Ga2Al2N3Sb in Cm by r2SCAN+rVV10 -> unit cell volume (16 atoms) 264.8 Å³
Pt2MoP7F24 in R3m by r2SCAN+rVV10 -> unit cell volume (hexagonal axes) 1543 Å³, number of atoms in the cell 102
cobalt aluminum silicide Co2AlSi2 in P-3m1 by PBEsol -> unit cell volume 60.19 Å³, number of atoms in the cell 5
Pt3CuAl2 intermetallic in P4/mmm by MACE-MPA-0 (machine-learned potential) -> unit cell volume (6 atoms) 86.10 Å³
B4AsN3 in P-43m by r2SCAN+rVV10 -> unit cell volume 61.58 Å³, number of formula units Z 1, volume per atom 7.698 Å³
strontium lead oxide Sr3PbO4 in Amm2 by rVV10 -> unit cell volume 283.8 Å³, number of atoms in the cell 16, volume per atom 17.74 Å³
Ga5AsSb4 in I-4 by SevenNet-0+D3(BJ) (machine-learned potential) -> unit cell volume (20 atoms) 548.7 Å³, volume per atom 27.44 Å³
orthorhombic strontium zirconium oxide in Pnma by HSE06 -> unit cell volume (20 atoms) 275.8 Å³
thallium germanide Tl3Ge in P6_3/mmc by LDA -> unit cell volume (Z = 2) 199.9 Å³
HfSn3S6Te2 in P3m1 by LDA -> unit cell volume 278.3 Å³, number of atoms in the cell 12
Mg2GeZnO4 in P4/mmm by MACE-MPA-0 (machine-learned potential) -> unit cell volume (8 atoms) 87.64 Å³, volume per atom 10.96 Å³
silver(I) telluride (Ag2Te) in P6_3/mmc by HSE06 -> unit cell volume (6 atoms) 153.9 Å³
CaGa2 intermetallic in R-3m by PBEsol -> unit cell volume (hexagonal axes, 9 atoms) 215.3 Å³, volume per atom 23.92 Å³
La3Ni2S6 in I4/mmm by HSE06 -> unit cell volume (Z = 2) 483.9 Å³
titanium platinum antimonide Ti2Pt9Sb in P4/mmm by r2SCAN -> unit cell volume 187.6 Å³, number of atoms in the cell 12, volume per atom 15.63 Å³
zinc platinum gallium silicide Zn4Pt2GaSi in P-6m2 by r2SCAN-L -> unit cell volume 124.4 Å³, number of formula units Z 1, volume per atom 15.55 Å³
Hf3Rh intermetallic in Fm-3m by MS2 -> unit cell volume (16 atoms) 297.2 Å³
C6H8N2Se2 in P21/c by rVV10 -> unit cell volume 408.8 Å³, number of formula units Z 2, volume per atom 11.35 Å³
SrI2 in I41/amd by r2SCAN+rVV10 -> unit cell volume 571.4 Å³, number of atoms in the cell 12
magnesium lead zinc telluride MgPb2Zn3Te6 in P3m1 by HSE06 -> unit cell volume 419.4 Å³, number of atoms in the cell 12
MgZrCo intermetallic in Cmcm by PET-OMat-S (machine-learned potential) -> unit cell volume (12 atoms) 222.8 Å³
scandium niobium telluride ScNbTe5 in P2_1/m by r2SCAN+rVV10 -> unit cell volume 409.6 Å³, number of formula units Z 2
MgGeS2 in P4/mmm by PET-MAD-S 1.6 (machine-learned potential) -> unit cell volume 76.00 Å³, number of atoms in the cell 4
NaMoO3(OH)·H2O in P2_1 by r2SCAN+rVV10 -> unit cell volume 203.0 Å³, number of formula units Z 2